La2SbS (space group R-3m, #166)
functional: r2SCAN+rVV10
average Bader volume per La atom: 23.7 Å3
average Bader volume per Sb atom: 41.8 Å3
average Bader volume per S atom: 30.2 Å3

Al2Rh3Mg (space group P4/mmm, #123)
functional: r²SCAN
average Bader volume per Mg atom: 5.0 Å3
average Bader volume per Rh atom: 22.2 Å3
average Bader volume per Al atom: 5.1 Å3